Calculated properties

Within TASK, arsenic(II) sulfide [C2/c, No. 15] (P = 6 GPa) is found to have a calculated band gap of 1.6 eV. In the lab, AsS (realgar, P21/c) at ambient pressure shows a band gap of 2.5 eV.
ruthenium tetraphosphide [C222_1, No. 20] was studied in SevenNet-0 (machine-learned potential) (remark: without LO-TO splitting), where its highest zone-center phonon frequency equals 363 cm-1.
Within r2SCAN+rVV10, lithium strontium yttrium selenide (LiSrYSe3) [C2/m, No. 12] is found to have a distance to the next valence band of 0.14 eV.
Within r2SCAN+rVV10, Cm2SiAt2 [P-3m1] is found to have an electrons per atom (filled shells, Cm 6d) of 2.0, a band centre from the Fermi level (filled shells, Cm 6d) of -2.46 eV, an electrons per atom (filled shells, Cm 5f) of 7.1, a band centre from the Fermi level (filled shells, Cm 5f) of -3.43 eV, an electrons per atom (filled shells, Si 3p) of 3.1 and a band centre from the Fermi level (filled shells, Si 3p) of -1.13 eV.
Within r2SCAN, yttrium nitride (Y4N3) [I4/mmm, No. 139] is found to have a volume of 17 Å³/atom.
Within vdW-DF-cx, zincblende beryllium monosulfide [F-43m, No. 216] is found to have a lattice constant a of 4.864 Å. Measurements on it find a = 4.86 Å (sphalerite, powder).
S-site F in InCdAsS [R3m, No. 160] was studied in HSE06, where its transition level above valence band (+1/0) equals 0.91 eV and its transition level below conduction band (+1/0) equals 0.00 eV.
Within r2SCAN, the Sc-Mg-Co compound Sc4Mg3Co [P4/mmm, No. 123] is found to have a volume of 22 Å³/atom.
Within r2SCAN+rVV10, monolayer α-In2Se3 (octahedral In down) on TiS2 is found to have a unrelaxed work of separation of 0.248 J/m², a spacing of 3.28 Å, a work function of the contact of 5.998 eV and a change of vacuum level on adding the sheet of -1.507 eV.
Within r2SCAN, Hf2TaC3 [Pnma] is found to have a colour CIELAB (L*) of 62, a colour CIELAB (a*) of -3, a colour CIELAB (b*) of -9 and a colour CIELAB (C*) of 9.
Within r2SCAN+rVV10 with HSE06 band edges, a film of Ga2S3 (010) on Si (100) is found to have a valence offset (film less substrate) of -0.62 eV and a conduction offset (film less substrate) of 1.24 eV.
NiGa11Se30 [P1] was studied in r2SCAN+rVV10, where its formation energy equals -0.4 eV/atom.
Within r2SCAN+rVV10, C4H10ClNO [P-1, No. 2] is found to have an elastic constant (C45) of 0.7 GPa, an elastic constant (C46) of -1.2 GPa and an elastic constant (C56) of -2.9 GPa.
Within r2SCAN, zinc beryllium sulfide (Zn4BeS5) [I-4m2, No. 119] (T = 600 K) is found to have a lattice thermal conductivity within one 100 nm grain (a) of 5.0 W/(m K), a lattice thermal conductivity within one 100 nm grain (b) of 5.0 W/(m K) and a lattice thermal conductivity within one 100 nm grain (c) of 2.7 W/(m K).
Within r2SCAN, the 119Sn Mössbauer effect in Sr-Zn-Sn compound SrZnSn2 [P2_1/m, No. 11] is found to have a mean isomer shift against CaSnO3 or SnO2 of 2.13 mm/s.
Within r2SCAN+rVV10, amorphous 52.8HfO2·13.8Al2O3·11.9La2O3·21.4ZrO2 (remark: a learned potential made the glass) is found to have a harmonic heat capacity (500 K) of 0.409 J/(g K) and a harmonic heat capacity (600 K) of 0.423 J/(g K).